DFT results

Within HSE06, BFeNa₃O₇Si (P2₁/m) is found to have a calculated band gap of 1.5 eV. Au₂PtZn₄ (R-3m) was studied in MS-B86bl, where its density of states within about 0.2 eV of the Fermi level equals 0.217 states/eV per atom. Within r2SCAN+U+rVV10, Br₈MnRbSn₂ (P-1) is found to have a nearest neighbours (Mn–Br) of 2.55 Å, a nearest neighbours (Sn–Br) of 2.68 Å and a nearest neighbours (Rb–Br) of 3.48 Å. Within r²SCAN, N₃NbSr₃ (P6₃/m) is found to have a formation energy of -1.0 eV/atom. As₂Pd₇Sb₂Zn (I4/mmm) was studied in r²SCAN, where its states at the Fermi level equals 0.36 per eV per atom. Within r²SCAN, Al₈Cu₄Tb (I4/mmm) is found to have a plasma energy of 4.6 eV, a root mean square Fermi speed of 0.70 ×10⁶ m/s, a states of both spins at Fermi level of 0.24 per eV per atom, an electron phonon coupling lambda of 0.25, a transport electron phonon coupling of 0.25 and a phonon energy below which half of the transport coupling lies of 21 meV. Within r²SCAN, NbTaVW (Pmmm) is found to have an electrons per atom (filled shells, Ta 5d) of 4.0, a band centre from the Fermi level (filled shells, Ta 5d) of -2.09 eV, an electrons per atom (filled shells, Nb 4d) of 4.3, a band centre from the Fermi level (filled shells, Nb 4d) of -2.13 eV, an electrons per atom (filled shells, V 3d) of 3.8 and a band centre from the Fermi level (filled shells, V 3d) of -1.52 eV. Within r2SCAN+rVV10 with HSE06 band edges, a F dopant on a S site in Pt₂S₆Sn (C2/m) (site 4i at 0.33 0 0.9) is found to have a zero phonon line (electron capture at charge +1) of 0.97 eV, a relaxation energy (electron capture at charge +1) of 0.71 eV, a mean phonon energy (electron capture at charge +1) of 17 meV, a lower bound on the Huang Rhys factor (electron capture at charge +1) of 40.6 and a classical barrier to nonradiative capture (electron capture at charge +1) of 0.03 eV. BeCd₃STe₃ (R3m) was studied in HISS+SOC, where its calculated band gap equals 1.9 eV. Cu₄Ge₃SnSr₂ (P-4m2) was studied in r²SCAN, where its interband ε2 (0.5 eV) equals 51, its interband ε2 (0.75 eV) equals 28, its interband ε2 (1 eV) equals 19, its interband ε2 (1.25 eV) equals 21, its interband ε2 (1.5 eV) equals 14 and its interband ε2 (2 eV) equals 7.2. Within r²SCAN, Ga₈In₆Sn (R-3) is found to have a states at the Fermi level of 0.40 per eV per atom. C₆Nb₂Ta₃V(010) (C2/m) (9.3 Å film) was studied in BEEF-vdW, where its density of states within about 0.2 eV of the Fermi level equals 0.428 states/eV per atom. Within r²SCAN, HfFe4As2 (P42/mnm) is found to have a states at the Fermi level of 0.59 per eV per atom. Measurements on Na2O7W2 (Cmce) find a formation enthalpy of -574.8 kcal/mol (298 K). Within revPBE+D3, Na₂O₇W₂ (Cmce) (remark: D3 may have made this false) is found to have a formation energy of -2.1 eV/atom. Within r²SCAN, In₃Y₂ (Cmce) is found to have a states at the Fermi level per eV per atom of its element (Y 4d) of 1.11, a states at the Fermi level per eV per atom of its element (In 5s) of 0.037 and a states at the Fermi level per eV per atom of its element (In 5p) of 0.35. La6Sb4O12Te3 (Fd-3m) was studied in r²SCAN, where its elastic constant (C11) equals 137 GPa, its elastic constant (C12) equals 58.1 GPa and its elastic constant (C44) equals 35.3 GPa. A N-on-Br antisite in Br₃Li₆N (Ibca) (site 8e at 0 0.25 0.14) was studied in r2SCAN with HSE06 band edges (remark: further charges may be stable), where its transition level above valence band (0/-1) equals 1.04 eV, its transition level below conduction band (0/-1) equals 2.45 eV, its transition level above valence band (-1/-2) equals 2.43 eV and its transition level below conduction band (-1/-2) equals 1.06 eV. BiLa₃Se₆(010) (Cmc2₁) (top layer Bi, then 3 Se and 3 La, from the bulk band edges) was studied in r2SCAN+rVV10, where its surface electron affinity equals 4.3 eV. AgGeP₃Si (Cm) was studied in HSE06 + spin-orbit coupling, where its undoped Seebeck coefficient (third, 300 K) equals -82 μV/K, its undoped Seebeck coefficient (third, 600 K) equals 42 μV/K and its undoped Seebeck coefficient (third, 900 K) equals -8 μV/K. ordered Mg₀.₅Hg₀.₅Te (R3m) (at 300 K) was studied in r2SCAN+rVV10, where its median free path (heat carriers) equals 17 nm, its median speed (heat carriers) equals 1.5 km/s and its median lifetime (heat carriers) equals 9.6 ps. Within r²SCAN, Lu3CuO6 (P-1) (at 300 K) is found to have a lattice thermal conductivity of 7.4 W/(m K), an isotopically pure lattice thermal conductivity of 7.4 W/(m K), a lattice thermal conductivity in 100 nm grains of 4.1 W/(m K), a lattice thermal diffusivity of 2.8 mm²/s, an isochoric heat capacity of 2.69 MJ/(m³ K) and a heat capacity weighted anharmonic linewidth percent of frequency of 2.6. An Al dopant on a Mg site in ordered Mg₀.₂Cd₀.₈S (I-4) (in the growth that favours it most) was studied in r2SCAN+rVV10 with HSE06 band edges, where its formation energy with Fermi level in mid gap equals -0.83 eV. Within r²SCAN, the (100) surface of TlSr2CaCu2O7 (P4/mmm) is found to have a surface energy of 1.0 J/m2. Within r²SCAN, LiS₂U (R-3m) is found to have a formation energy of -1.7 eV/atom. Mg on La's site in LaB3O6 (C2/c) (in the growth that favours it most) was studied in r2SCAN with HSE06 band edges (remark: further charges may be stable), where its formation energy with Fermi level in mid gap equals 1.04 eV. Within r²SCAN, Fe₃Mn₅ (Cmmm) is found to have a nearest neighbours (Fe–Fe) of 2.48 Å and a nearest neighbours (Mn–Mn) of 2.55 Å. B₃BiO₆ (C2) was studied in derived from HSE06, and from the study of self-trapping (r2SCAN+rVV10, with the carrier's self-interaction removed), with any spin-orbit correction, where its calculated band gap, with any spin-orbit shift, less the depth of the self-trapped electron's level equals 3.08 eV. Within r²SCAN, Fe/Ge site exchange in Fe₄Ge₂Y (P4₂/mnm) (charge: 0) is found to have an energy to exchange two nearby atoms of 1.58 eV. Within PBEsol, AgSn₂ (P6₃/mmc) is found to have a formation energy of 0.0 eV/atom. AuCuSn (I4/mmm) was studied in PBEsol + spin-orbit coupling, where its resistivity rise at 300 K equals 0.34 % per K, its resistivity at 77 K equals 2.4 μΩ cm, its resistivity of 8nm wire along best of three axes at 300 K equals 21 μΩ cm, its current weighted mean free path at 300 K equals 10 nm, its Drude lifetime at 300 K equals 8.9 fs and its electronic thermal conductivity by Wiedemann Franz at 300 K equals 66 W/(m K). Within PET-OMat-S (machine-learned potential), CHf₂Sb (R-3m) is found to have a lowest optical phonon at the zone centre (negative if imaginary) of 81.62 cm⁻¹. Within r²SCAN, Ca₄Rh₃ (C2/c) (remark: metallic, and in good metals electrons carry most of the heat) is found to have a bulk over shear modulus of 2.15, a longitudinal sound speed of 4.05 km/s, a transverse sound speed of 2.17 km/s, a mean sound speed of 2.42 km/s, a Debye temperature of 249 K and a minimum lattice thermal conductivity of 0.55 W/(m K).